non-crystalline Si₀.₇Al₀.₁₅Sr₀.₁₅Ox was studied in r2SCAN+rVV10 (remark: a learned potential made the glass), where its glass-limit thermal conductivity at 300 K from Cahill's formula equals 0.99 W m⁻¹ K⁻¹, its Cahill–Pohl κ_min in the high-temperature limit equals 1.1 W m⁻¹ K⁻¹, its longitudinal acoustic velocity equals 5.47 km/s and its transverse sound velocity v_t equals 3.27 km/s. non-crystalline Hf₀.₅₇Zr₀.₂₃Ta₀.₁₅Si₀.₀₅Ox was studied in r2SCAN+rVV10 (remark: a learned potential made the glass), where its glass-limit thermal conductivity at 300 K from Cahill's formula equals 0.93 W m⁻¹ K⁻¹, its Cahill–Pohl κ_min in the high-temperature limit equals 1.0 W m⁻¹ K⁻¹, its longitudinal acoustic velocity equals 4.87 km/s and its transverse sound velocity v_t equals 2.53 km/s. non-crystalline Ti₀.₇₄Ta₀.₁₉Ba₀.₀₇Ox was studied in r2SCAN+rVV10 (remark: a learned potential made the glass), where its glass-limit thermal conductivity at 300 K from Cahill's formula equals 1.0 W m⁻¹ K⁻¹, its Cahill–Pohl κ_min in the high-temperature limit equals 1.2 W m⁻¹ K⁻¹, its longitudinal acoustic velocity equals 5.55 km/s and its transverse sound velocity v_t equals 2.95 km/s. Within r2SCAN+rVV10, non-crystalline germanium-tellurium-selenium (30 at.% Ge, 40 at.% Te and 30 at.% Se) (remark: a learned potential made the glass; its conductivities tend to be high) is found to have a glass-limit thermal conductivity at 300 K from Cahill's formula of 0.24 W m⁻¹ K⁻¹, a Cahill–Pohl κ_min in the high-temperature limit of 0.25 W m⁻¹ K⁻¹, a longitudinal acoustic velocity of 2.19 km/s and a transverse sound velocity v_t of 1.17 km/s. Within r2SCAN+rVV10, non-crystalline SnZnGeOx (Sn:Zn:Ge = 76:13:11) (remark: a learned potential made the glass) is found to have a glass-limit thermal conductivity at 300 K from Cahill's formula of 0.98 W m⁻¹ K⁻¹, a Cahill–Pohl κ_min in the high-temperature limit of 1.1 W m⁻¹ K⁻¹, a longitudinal acoustic velocity of 5.29 km/s and a transverse sound velocity v_t of 2.73 km/s. Within r2SCAN+rVV10, non-crystalline Ge–Sb–Se–S (20 at.% Ge, 22 at.% Sb, 43 at.% Se and 15 at.% S) (remark: a learned potential made the glass; its conductivities tend to be high) is found to have a glass-limit thermal conductivity at 300 K from Cahill's formula of 0.29 W m⁻¹ K⁻¹, a Cahill–Pohl κ_min in the high-temperature limit of 0.29 W m⁻¹ K⁻¹, a longitudinal acoustic velocity of 2.40 km/s and a transverse sound velocity v_t of 1.29 km/s. non-crystalline Ba₀.₃₈B₀.₃₁Si₀.₃₁Ox was studied in r2SCAN+rVV10 (remark: a learned potential made the glass), where its glass-limit thermal conductivity at 300 K from Cahill's formula equals 0.71 W m⁻¹ K⁻¹, its Cahill–Pohl κ_min in the high-temperature limit equals 0.76 W m⁻¹ K⁻¹, its longitudinal acoustic velocity equals 4.13 km/s and its transverse sound velocity v_t equals 2.16 km/s. Within r2SCAN+rVV10, non-crystalline Ge–Te–Se (50 at.% Ge, 12 at.% Te and 38 at.% Se) (remark: a learned potential made the glass; its conductivities tend to be high) is found to have a glass-limit thermal conductivity at 300 K from Cahill's formula of 0.35 W m⁻¹ K⁻¹, a Cahill–Pohl κ_min in the high-temperature limit of 0.36 W m⁻¹ K⁻¹, a longitudinal acoustic velocity of 2.75 km/s and a transverse sound velocity v_t of 1.53 km/s. non-crystalline In₀.₃₈Al₀.₂₃Si₀.₂Sn₀.₁₉Ox was studied in r2SCAN+rVV10 (remark: a learned potential made the glass), where its glass-limit thermal conductivity at 300 K from Cahill's formula equals 1.0 W m⁻¹ K⁻¹, its Cahill–Pohl κ_min in the high-temperature limit equals 1.1 W m⁻¹ K⁻¹, its longitudinal acoustic velocity equals 5.47 km/s and its transverse sound velocity v_t equals 2.78 km/s. non-crystalline Al₀.₅₆Zr₀.₃₉Ti₀.₀₅Ox was studied in r2SCAN+rVV10 (remark: a learned potential made the glass), where its glass-limit thermal conductivity at 300 K from Cahill's formula equals 1.2 W m⁻¹ K⁻¹, its Cahill–Pohl κ_min in the high-temperature limit equals 1.5 W m⁻¹ K⁻¹, its longitudinal acoustic velocity equals 6.69 km/s and its transverse sound velocity v_t equals 3.48 km/s. non-crystalline Si-Zr-O-N (cation ratio Si:Zr = 81:19, N/(N+O) = 0.65) was studied in r2SCAN+rVV10 (remark: a learned potential made the glass), where its glass-limit thermal conductivity at 300 K from Cahill's formula equals 1.3 W m⁻¹ K⁻¹, its Cahill–Pohl κ_min in the high-temperature limit equals 1.7 W m⁻¹ K⁻¹, its longitudinal acoustic velocity equals 7.90 km/s and its transverse sound velocity v_t equals 4.38 km/s. amorphous Si oxynitride with 38% N was studied in r2SCAN+rVV10 (remark: a learned potential made the glass; the cells have voids), where its glass-limit thermal conductivity at 300 K from Cahill's formula equals 1.4 W m⁻¹ K⁻¹, its Cahill–Pohl κ_min in the high-temperature limit equals 1.8 W m⁻¹ K⁻¹, its longitudinal acoustic velocity equals 8.13 km/s and its transverse sound velocity v_t equals 4.68 km/s. non-crystalline Sn₀.₇₂W₀.₁₈Si₀.₁Ox was studied in r2SCAN+rVV10 (remark: a learned potential made the glass), where its glass-limit thermal conductivity at 300 K from Cahill's formula equals 0.84 W m⁻¹ K⁻¹, its Cahill–Pohl κ_min in the high-temperature limit equals 0.91 W m⁻¹ K⁻¹, its longitudinal acoustic velocity equals 4.50 km/s and its transverse sound velocity v_t equals 2.41 km/s. non-crystalline Hf-La-Sc-O-N (cation ratio Hf:La:Sc = 51:29:20, N/(N+O) = 0.5) was studied in r2SCAN+rVV10 (remark: a learned potential made the glass), where its glass-limit thermal conductivity at 300 K from Cahill's formula equals 0.83 W m⁻¹ K⁻¹, its Cahill–Pohl κ_min in the high-temperature limit equals 0.91 W m⁻¹ K⁻¹, its longitudinal acoustic velocity equals 4.81 km/s and its transverse sound velocity v_t equals 2.44 km/s. non-crystalline Zr₀.₅₃Al₀.₄₇Ox was studied in r2SCAN+rVV10 (remark: a learned potential made the glass), where its glass-limit thermal conductivity at 300 K from Cahill's formula equals 1.2 W m⁻¹ K⁻¹, its Cahill–Pohl κ_min in the high-temperature limit equals 1.5 W m⁻¹ K⁻¹, its longitudinal acoustic velocity equals 6.79 km/s and its transverse sound velocity v_t equals 3.53 km/s. Within r2SCAN+rVV10, amorphous C65B26N9 at 2.382 g/cm³ (remark: a learned potential made the glass) is found to have a glass-limit thermal conductivity at 300 K from Cahill's formula of 1.8 W m⁻¹ K⁻¹, a Cahill–Pohl κ_min in the high-temperature limit of 3.6 W m⁻¹ K⁻¹, a longitudinal acoustic velocity of 12.5 km/s and a transverse sound velocity v_t of 7.09 km/s. non-crystalline Zn₀.₆₈Ge₀.₁₉In₀.₁₃Ox was studied in r2SCAN+rVV10 (remark: a learned potential made the glass), where its glass-limit thermal conductivity at 300 K from Cahill's formula equals 0.92 W m⁻¹ K⁻¹, its Cahill–Pohl κ_min in the high-temperature limit equals 1.0 W m⁻¹ K⁻¹, its longitudinal acoustic velocity equals 4.93 km/s and its transverse sound velocity v_t equals 2.47 km/s. Within r2SCAN+rVV10, non-crystalline Ge–Si–S (10 at.% Ge, 5 at.% Si and 85 at.% S) (remark: a learned potential made the glass; its conductivities tend to be high) is found to have a glass-limit thermal conductivity at 300 K from Cahill's formula of 0.32 W m⁻¹ K⁻¹, a Cahill–Pohl κ_min in the high-temperature limit of 0.33 W m⁻¹ K⁻¹, a longitudinal acoustic velocity of 2.55 km/s and a transverse sound velocity v_t of 1.40 km/s. Within r2SCAN+rVV10, non-crystalline Ga–Te–S (17 at.% Ga, 50 at.% Te and 33 at.% S) (remark: a learned potential made the glass; the alloy has partly unmixed; its conductivities tend to be high) is found to have a glass-limit thermal conductivity at 300 K from Cahill's formula of 0.31 W m⁻¹ K⁻¹, a Cahill–Pohl κ_min in the high-temperature limit of 0.31 W m⁻¹ K⁻¹, a longitudinal acoustic velocity of 2.57 km/s and a transverse sound velocity v_t of 1.42 km/s. Within r2SCAN+rVV10, amorphous Ta76Nb24 oxide (remark: a learned potential made the glass) is found to have a glass-limit thermal conductivity at 300 K from Cahill's formula of 0.77 W m⁻¹ K⁻¹, a Cahill–Pohl κ_min in the high-temperature limit of 0.83 W m⁻¹ K⁻¹, a longitudinal acoustic velocity of 4.14 km/s and a transverse sound velocity v_t of 2.32 km/s. Within r2SCAN+rVV10, amorphous In11Se89 (remark: a learned potential made the glass; its conductivities tend to be high) is found to have a glass-limit thermal conductivity at 300 K from Cahill's formula of 0.25 W m⁻¹ K⁻¹, a Cahill–Pohl κ_min in the high-temperature limit of 0.25 W m⁻¹ K⁻¹, a longitudinal acoustic velocity of 2.14 km/s and a transverse sound velocity v_t of 1.15 km/s. non-crystalline aluminum yttrium oxide (Y/(Al+Y) = 0.37) was studied in r2SCAN+rVV10 (remark: a learned potential made the glass), where its glass-limit thermal conductivity at 300 K from Cahill's formula equals 1.2 W m⁻¹ K⁻¹, its Cahill–Pohl κ_min in the high-temperature limit equals 1.4 W m⁻¹ K⁻¹, its longitudinal acoustic velocity equals 6.52 km/s and its transverse sound velocity v_t equals 3.53 km/s. Within r2SCAN+rVV10, non-crystalline Hf-Si-Y-O-N (cation ratio Hf:Si:Y = 59:23:18, N/(N+O) = 0.24) (remark: a learned potential made the glass) is found to have a glass-limit thermal conductivity at 300 K from Cahill's formula of 0.93 W m⁻¹ K⁻¹, a Cahill–Pohl κ_min in the high-temperature limit of 1.0 W m⁻¹ K⁻¹, a longitudinal acoustic velocity of 5.08 km/s and a transverse sound velocity v_t of 2.62 km/s. Within r2SCAN+rVV10, non-crystalline Si₀.₈₂₂C₀.₁₇₈:H (27 at.% H, density 1.908 g/cm³) (remark: a learned potential made the glass; the alloy has partly unmixed) is found to have a glass-limit thermal conductivity at 300 K from Cahill's formula of 1.1 W m⁻¹ K⁻¹, a Cahill–Pohl κ_min in the high-temperature limit of 1.3 W m⁻¹ K⁻¹, a longitudinal acoustic velocity of 6.59 km/s and a transverse sound velocity v_t of 3.96 km/s.